DFT results

RhPt4Ag3 [P3m1, no. 156]; MS-B86bl; net magnetic moment μ: 0.11 μ_B/atom
alpha-AuSe [C2/m, no. 12]; optB86b-vdW; net magnetic moment μ: 0.00 μ_B/atom
ZrPdAs [P-62m]; DFT-r2SCAN; net magnetic moment μ: 0.09 μ_B/atom
RhPtCu2 [R-3m, no. 166]; DFT-r2SCAN; net magnetic moment μ: 0.13 μ_B/atom
ReCd7In16Ge8As32 [I-42m]; r²SCAN+rVV10; net magnetic moment μ: 0.00 μ_B/atom
Ho3Zr2Al4 [P63/mcm]; DFT-r2SCAN (remark: 4f moments left out); net magnetic moment μ: 0.33 μ_B/atom
FeCuSbAsO6 [R3, no. 146]; DFT-PBEsol; net magnetic moment μ: 0.30 μ_B/atom
Mn3Fe4V6O24 [P-1, no. 2]; r²SCAN+U; net magnetic moment μ: 0.00 μ_B/atom
Ba5Nb2O9 [P63/mmc]; DFT-HSE06; net magnetic moment μ: 0.00 μ_B/atom
CrNi7As2Te2 [I4/mmm]; DFT-r2SCAN; net magnetic moment μ: 0.24 μ_B/atom
YBiTeO6 [P212121, no. 19]; DFT-r2SCAN; net magnetic moment μ: 0.00 μ_B/atom
ilmenite-type ZnTiO3 [R-3, no. 148]; HSEsol; net magnetic moment μ: 0.00 μ_B/atom
Os2TaIn [Fm-3m, no. 225]; r²SCAN+rVV10; net magnetic moment μ: 0.00 μ_B/atom
CaNiMoO6 [P-6c2, no. 188]; r²SCAN+U; net magnetic moment μ: 0.00 μ_B/atom
Ca2Sc4SiSe5 [P2/m, no. 10]; DFT-r2SCAN; net magnetic moment μ: 0.00 μ_B/atom
La3ReO6Cl3 [P63/m]; DFT-r2SCAN; net magnetic moment μ: 0.00 μ_B/atom
CuAuGe [Pmm2]; DFT-r2SCAN; net magnetic moment μ: 0.00 μ_B/atom
BiW2Se3SBr2Cl [C2]; DFT-r2SCAN; net magnetic moment μ: 0.00 μ_B/atom
Zn3Rh3O8 [R-3m, no. 166]; DFT-r2SCAN; net magnetic moment μ: 0.00 μ_B/atom
Mn3Sn(0001) surface [P63/mmc, no. 194], film 8.5 angstroms in thickness; DFT (LDA); net magnetic moment μ: 1.39 μ_B/atom
Ni2SbO3 [P-1, no. 2]; r²SCAN+U; net magnetic moment μ: 0.00 μ_B/atom
Co3AlO6 [C2/m, no. 12]; r²SCAN+U; net magnetic moment μ: 0.60 μ_B/atom
ScBi3Ru2O9 [C2/m, no. 12]; DFT-HSE06; net magnetic moment μ: 0.14 μ_B/atom
VRhCoNi [Pmmm]; DFT (LDA); net magnetic moment μ: 0.13 μ_B/atom
Ti3ZnO [P4/mbm]; DFT-PBEsol; net magnetic moment μ: 0.00 μ_B/atom
Hf10CuGa2Sb5 [Cm, no. 8]; r²SCAN+rVV10; net magnetic moment μ: 0.00 μ_B/atom
Na5Nb2F13 [C2/m, no. 12]; DFT-r2SCAN; net magnetic moment μ: 0.00 μ_B/atom
L21 TiFe2Ga(110) surface, film 8.1 angstroms in thickness; DFT (LDA); net magnetic moment μ: 0.34 μ_B/atom
RbNbF5 [C2/c, no. 15]; DFT-r2SCAN; net magnetic moment μ: 0.14 μ_B/atom
TaMn2Pd9 [P4/mmm, no. 123]; DFT-r2SCAN (remark: the magnetic order is undecided); net magnetic moment μ: 0.00 μ_B/atom
Li2Zn3Ga [R-3m, no. 166]; DFT-r2SCAN; net magnetic moment μ: 0.00 μ_B/atom
Lu7Bi8RhO32 [C2, no. 5]; B3LYP; net magnetic moment μ: 0.00 μ_B/atom